| formula | symmetry | system | theory | result |
|---|---|---|---|---|
| Ni$_3$Te$_2$Se$_4$ | C2/m | - | PBEsol+DMFT | maximum PM-phase persistent d-shell moment 0.236 Bohr magnetons; instantaneous d-shell moment (maximum over sites) 1.093 Bohr magnetons; mass enhancement m*/m 1.305 |
| NiSiP$_2$ | P3m1 | (11$\bar{2}$0) surface, d$_{slab}$ = 3.4 Å | PBEsol+DMFT | maximum PM-phase persistent d-shell moment 0.147 Bohr magnetons; instantaneous d-shell moment (maximum over sites) 1.005 Bohr magnetons; mass enhancement m*/m 1.325 |
| ScMnSi | P4/nmm | - | PBEsol+DMFT | maximum PM-phase persistent d-shell moment 1.852 Bohr magnetons; instantaneous d-shell moment (maximum over sites) 2.557 Bohr magnetons |
| Ti$_3$AlC | Pm$\bar{3}$m | (001)-plane biaxial strain: +1.2% | PBEsol+DMFT | maximum PM-phase persistent d-shell moment 0.136 Bohr magnetons; instantaneous d-shell moment (maximum over sites) 1.604 Bohr magnetons; mass enhancement m*/m 1.190 |
| NiAg2CuIn2 | P3m1 | - | PBEsol+DMFT | maximum PM-phase persistent d-shell moment 0.079 Bohr magnetons; instantaneous d-shell moment (maximum over sites) 0.949 Bohr magnetons; mass enhancement m*/m 1.231 |
| MnB$_2$ | P6/mmm | - | PBEsol+DMFT | maximum PM-phase persistent d-shell moment 1.582 Bohr magnetons; instantaneous d-shell moment (maximum over sites) 2.343 Bohr magnetons |
| Pt$_4$Ni$_5$ | I4/mmm | (100) surface, d$_{slab}$ = 15.6 Å | PBEsol+DMFT | maximum PM-phase persistent d-shell moment 0.748 Bohr magnetons; instantaneous d-shell moment (maximum over sites) 1.069 Bohr magnetons |
| Pd | - | substitutional Li, sublattice concentration 1/27 | PBEsol+DMFT | maximum PM-phase persistent d-shell moment 0.140 Bohr magnetons; instantaneous d-shell moment (maximum over sites) 0.738 Bohr magnetons |